DFT results

- Hf3RuCo2 (#164): PBEsol+DMFT electronic heat capacity coefficient γ 26.778 mJ/(mol K²)
- CaMg5Bi4 (#164): DFT-r2SCAN lowest optical phonon at the zone centre (negative if imaginary) 33.49 cm⁻¹, mean linear thermal expansion coefficient at 300 K 17.47 10⁻⁶/K, mean Grüneisen parameter at 300 K 1.531, heat capacity at constant pressure at 300 K 244.2 J/(mol K), entropy at 298.15 K 410.9 J/(mol K)
- Hf8Ni4As3P (#8): PBEsol+DMFT electronic heat capacity coefficient γ 27.38 mJ/(mol K²)
- VCo2Pt6 (#12): DFT-r2SCAN energy above hull 65 meV/atom, cohesive energy 5.63 eV/atom, states at Fermi level 0.76 per eV per atom, unenhanced Sommerfeld coefficient 16.20 mJ/(mol K²), density 17.37 g/cm³, formation energy with spin-orbit coupling -0.261 eV/atom
- Hf4Ir4Co4Zn3In (P-43m): PBEsol+DMFT electronic heat capacity coefficient γ 37.15 mJ/(mol K²)
- BeCd3Te4 (#121): DFT-PBEsol lowest optical phonon at the zone centre (negative if imaginary) 41.32 cm⁻¹, mean linear thermal expansion coefficient at 300 K 5.934 10⁻⁶/K, mean Grüneisen parameter at 300 K 0.637, heat capacity at constant pressure at 300 K 188.88 J/(mol K), entropy at 298.15 K 338.72 J/(mol K)
- GdAgGe (#189): DFT-r2SCAN energy above hull 0.0 meV/atom, cohesive energy 4.26 eV/atom, states at Fermi level 0.08 per eV per atom, unenhanced Sommerfeld coefficient 0.57 mJ/(mol K²), density 8.86 g/cm³
- PaCu2Sn (#194): DFT-r2SCAN energy above hull 0.0 meV/atom, cohesive energy 4.57 eV/atom, states at Fermi level 0.44 per eV per atom, unenhanced Sommerfeld coefficient 4.12 mJ/(mol K²), density 10.52 g/cm³, formation energy with spin-orbit coupling -0.225 eV/atom
- La3Co2Ni4 (#12): PBEsol+DMFT electronic heat capacity coefficient γ 31.230 mJ/(mol K²)
- Mn4CoIr7 (#5): PBEsol+DMFT (remark: not the ground state) electronic heat capacity coefficient γ 77.40 mJ/(mol K²)
- Li2BaZn2Si2 (#166): DFT-r2SCAN energy above hull 0.0 meV/atom, cohesive energy 2.89 eV/atom, states at Fermi level 0.27 per eV per atom, unenhanced Sommerfeld coefficient 4.41 mJ/(mol K²), density 4.00 g/cm³
- Ba3NiO4 (#148): r2SCAN+U density at 300 K 5.89 g/cm³, static bulk modulus 76 GPa, bulk modulus at 0 K 74 GPa, bulk modulus at 300 K 70 GPa, heat capacity at constant pressure at 300 K 183.2 J/(mol K), specific heat at 300 K 0.343 J/(g K)
- half-Heusler MgCuSb: DFT-r2SCAN mean linear thermal expansion coefficient at 300 K 15.95 10⁻⁶/K, mean Grüneisen parameter at 300 K 1.805, heat capacity at constant pressure at 300 K 72.99 J/(mol K), entropy at 298.15 K 102.09 J/(mol K)
- Zr3VN4 (#25): PBEsol+DMFT electronic heat capacity coefficient γ 13.416 mJ/(mol K²)
- Mn3Pd4Ga (#139): DFT-r2SCAN energy above hull 17 meV/atom, cohesive energy 4.17 eV/atom, states at Fermi level 0.30 per eV per atom, unenhanced Sommerfeld coefficient 5.60 mJ/(mol K²), density 9.32 g/cm³
- titanium monosilicide (TiSi) (#63): DFT-r2SCAN energy above hull 0.0 meV/atom, cohesive energy 5.47 eV/atom, states at Fermi level 0.31 per eV per atom, unenhanced Sommerfeld coefficient 1.46 mJ/(mol K²), density 4.27 g/cm³; vs experiment: TiSi (Pnma): density 4.21 g/cm³ (X-ray)
- BaLaTi2O6 (P4/mmm): PBEsol+DMFT electronic heat capacity coefficient γ 11.17 mJ/(mol K²)
- MgGe2O5 (#2): DFT-r2SCAN isochoric heat capacity (50 K) 11.2 J/(mol K), isochoric heat capacity (100 K) 44.8 J/(mol K), isochoric heat capacity (200 K) 104.8 J/(mol K), isochoric heat capacity (298 K) 140.0 J/(mol K), isochoric heat capacity (600 K) 180.0 J/(mol K), isochoric heat capacity (1000 K) 192.0 J/(mol K)
- Sc5HfRh4 (P4/mmm): DFT-r2SCAN energy above hull 39 meV/atom, cohesive energy 5.65 eV/atom, states at Fermi level 0.53 per eV per atom, unenhanced Sommerfeld coefficient 12.5 mJ/(mol K²), density 7.58 g/cm³, formation energy with spin-orbit coupling -0.825 eV/atom
- Y3ScS4 (#221): DFT-r2SCAN mean linear thermal expansion coefficient at 300 K 12.46 10⁻⁶/K, mean Grüneisen parameter at 300 K 1.996, heat capacity at constant pressure at 300 K 189.28 J/(mol K), entropy at 298.15 K 241.04 J/(mol K)
- Nb2MnFe5B2 (#127): DFT-r2SCAN energy above hull 179 meV/atom, cohesive energy 5.34 eV/atom, states at Fermi level 0.68 per eV per atom, unenhanced Sommerfeld coefficient 16.0 mJ/(mol K²), density 8.13 g/cm³
- Ba6Au5As (#71): DFT-r2SCAN energy above hull 43 meV/atom, cohesive energy 3.55 eV/atom, states at Fermi level 0.71 per eV per atom, unenhanced Sommerfeld coefficient 20.2 mJ/(mol K²), density 8.18 g/cm³, formation energy with spin-orbit coupling -0.855 eV/atom
- Mn5As4 (#36): DFT-r2SCAN energy above hull 22 meV/atom, cohesive energy 3.48 eV/atom, states at Fermi level 0.35 per eV per atom, unenhanced Sommerfeld coefficient 7.38 mJ/(mol K²), density 6.13 g/cm³
- Y3WN5 (#62): PET-MAD, harmonic, at constant volume, on a structure that the potential relaxed and DFT didn't harmonic heat capacity at 298 K by a learned potential 175.5 J/(mol K)
- VMnCoIr (#47): DFT-r2SCAN energy above hull 62 meV/atom, cohesive energy 5.27 eV/atom, states at Fermi level 0.48 per eV per atom, unenhanced Sommerfeld coefficient 4.48 mJ/(mol K²), density 11.34 g/cm³, formation energy with spin-orbit coupling -0.334 eV/atom
- NdAuGe (#186): DFT-r2SCAN isochoric heat capacity (50 K) 37.8 J/(mol K), isochoric heat capacity (100 K) 59.7 J/(mol K), isochoric heat capacity (200 K) 70.2 J/(mol K), isochoric heat capacity (298 K) 72.6 J/(mol K), isochoric heat capacity (600 K) 74.4 J/(mol K), isochoric heat capacity (1000 K) 74.7 J/(mol K)
- NbAuBi (#139): DFT-r2SCAN energy above hull 42 meV/atom, cohesive energy 4.13 eV/atom, states at Fermi level 0.50 per eV per atom, unenhanced Sommerfeld coefficient 3.57 mJ/(mol K²), density 12.58 g/cm³, formation energy with spin-orbit coupling -0.040 eV/atom
- Na2CuSnCl6 (#146): DFT-r2SCAN energy above hull 69 meV/atom, cohesive energy 3.08 eV/atom, states at Fermi level 0.21 per eV per atom, unenhanced Sommerfeld coefficient 4.8 mJ/(mol K²), density 3.07 g/cm³, formation energy with spin-orbit coupling -1.365 eV/atom
- LaY2ZrO (#123): DFT-r2SCAN energy above hull 122 meV/atom, cohesive energy 5.31 eV/atom, states at Fermi level 0.98 per eV per atom, unenhanced Sommerfeld coefficient 11.50 mJ/(mol K²), density 5.92 g/cm³
- ZrNi3Ge2 (P63/mmc): PBEsol+DMFT electronic heat capacity coefficient γ 9.834 mJ/(mol K²)
- Ti3Nb2C4 (C2/m): DFT-r2SCAN isochoric heat capacity (50 K) 10.8 J/(mol K), isochoric heat capacity (100 K) 50.4 J/(mol K), isochoric heat capacity (200 K) 119.7 J/(mol K), isochoric heat capacity (298 K) 160.2 J/(mol K), isochoric heat capacity (600 K) 204.3 J/(mol K), isochoric heat capacity (1000 K) 216.9 J/(mol K)
- Ga2Se3 (I41md): r2SCAN+rVV10 isochoric heat capacity (50 K) 44.0 J/(mol K), isochoric heat capacity (100 K) 80.5 J/(mol K), isochoric heat capacity (200 K) 109.5 J/(mol K), isochoric heat capacity (298 K) 117.5 J/(mol K), isochoric heat capacity (600 K) 123.0 J/(mol K), isochoric heat capacity (1000 K) 124.0 J/(mol K); vs experiment: Ga2Se3 (phase not stated): heat capacity 27.786 cal/(mol K) (298 K)